Calculated properties

Q: What does HISS give for the (010) surface of Mg2CdS2Se (space group Cmc21) (3.6 Å film)?
A: The surface ionization potential (IP) is 7.13 eV.

Q: What does HSE06 hybrid DFT give for the (001) surface of CdZnSe2 (space group Pnma) (ending in Se over Cd, from the bulk band edges)?
A: The surface ionization potential (IP) is 5.97 eV.

Q: What does r2SCAN meta-GGA give for Ag4TeO5 (101) (space group I4/m, tetragonal)?
A: The surface ionization potential (IP) is 5.74 eV.

Task: estimate the PBEsol+D3(BJ) result for a freestanding sheet of LiAlP2S6.
Answer: ionization potential (IP) 6.50 eV

Task: estimate the r2SCAN+rVV10 result for Sn2Te5 (100) (space group C2/m, monoclinic).
Answer: surface ionization potential (IP) 4.69 eV

Task: estimate the HSE06 hybrid DFT result for the (110) surface of LiHTe (space group Pmc21) (11.2 Å film).
Answer: surface ionization potential (IP) 5.53 eV

Q: What does HSE06 hybrid DFT give for ordered Mg0.5Cd0.5Te (11-3) (space group Cm, monoclinic) (MgCdTe2-terminated, with MgCdTe2 beneath, from the bulk band edges)?
A: The surface ionization potential (IP) is 6.06 eV.

Task: estimate the HSE06 hybrid DFT result for BeSnAsP (20-1) (space group Cc, monoclinic) (As-terminated, with Be beneath, from the bulk band edges).
Answer: surface ionization potential (IP) 5.21 eV

Task: estimate the HSE06 hybrid DFT result for the (001) surface of Cs2RbFe(CN)6 (space group P21/c) (ending in N (out of CsN) over Cs (out of CsN) and C, from the bulk band edges).
Answer: surface ionization potential (IP) 6.85 eV

Task: estimate the r2SCAN meta-GGA result for the (331) surface of antifluorite Mg2Ge (space group Fm-3m) (ending in Mg over Ge, from the bulk band edges).
Answer: surface ionization potential (IP) 3.78 eV

Task: estimate the r2SCAN meta-GGA result for the (101) surface of Zn2SnSiAs4 (space group I-42m) (ending in As over Zn, from the bulk band edges).
Answer: surface ionization potential (IP) 4.94 eV

Task: estimate the HSE06 hybrid DFT result for the (111) surface of antifluorite Rb2Se (space group Fm-3m) (ending in Rb over Se, from the bulk band edges).
Answer: surface ionization potential (IP) 3.56 eV

Q: What does GGA-PBEsol give for SrRu2O6 (11-20) (space group P-31m, trigonal) (5.2 Å film)?
A: The surface ionization potential (IP) is 5.10 eV.

Task: estimate the HSE06 hybrid DFT result for AgCu2TaS4 (100) (space group P-42m, tetragonal) (terminated by half a layer of Cu, with 2 S beneath, from the bulk band edges).
Answer: surface ionization potential (IP) 5.27 eV

Task: estimate the HSE06 hybrid DFT result for Sr8N4S (100) (space group F-43m, cubic) (terminated by 2 Sr, with 2 N beneath, from the bulk band edges).
Answer: surface ionization potential (IP) 2.73 eV

Task: estimate the optPBE-vdW result for a freestanding sheet of LiCrBr4.
Answer: ionization potential (IP) 6.39 eV